DFT results

When the potassium molybdenum oxide KMoO2 (R-3m) (temperature: 300) is calculated with Boltzmann equation in r2SCAN+U, the mean width of the phonons, as a share of their frequency, in r2SCAN+U at 300 K is 1.3 % and the share of the lattice thermal conductivity that is tunnelling between modes at 300 K by the Boltzmann equation in r2SCAN+U is 1.40 %.